With DFT (r2SCAN), we obtain for the 151Eu Mössbauer spectrum of Eu2MgSi2O7 (space group P-421m) a δ(Eu) relative to EuF3 of -14.3 mm/s, a quadrupole coupling eQV_zz at the Eu site of -15.30 mm/s, a Vzz(Eu) of -12.2 ×10²¹ V/m² and a ηQ(Eu) of 0.05. Calculations on the 151Eu Mössbauer spectrum of SrEuVO2Br2 (space group I4mm) with DFT (r2SCAN) yield a δ(Eu) relative to EuF3 of -13.2 mm/s, a quadrupole coupling eQV_zz at the Eu site of 11.58 mm/s, a Vzz(Eu) of 9.21 ×10²¹ V/m² and a ηQ(Eu) of 0.02. With DFT (r2SCAN), we obtain for the 151Eu Mössbauer spectrum of EuCuSn2 (space group Cmcm) a δ(Eu) relative to EuF3 of -11.2 mm/s, a quadrupole coupling eQV_zz at the Eu site of 4.97 mm/s, a Vzz(Eu) of 3.95 ×10²¹ V/m² and a ηQ(Eu) of 0.68. Calculations on the 151Eu Mössbauer spectrum of EuIr4B4 (space group P4_2/n) with DFT (r2SCAN) yield a δ(Eu) relative to EuF3 of -7.9 mm/s, a quadrupole coupling eQV_zz at the Eu site of 15.45 mm/s, a Vzz(Eu) of 12.3 ×10²¹ V/m² and a ηQ(Eu) of 0.01.